Computed values

| Crystal | Symmetry | Method | Result |
|---|---|---|---|
| Mg14HfSb | Amm2 | r2SCAN | Mg–Mg nearest-neighbor distance 3.03 Å; closest Hf–Sb contact distance 3.09 Å |
| ScInBr4 | C2/m | r2SCAN+rVV10 | closest Sc–Br contact distance 2.60 Å; closest In–Br contact distance 3.25 Å |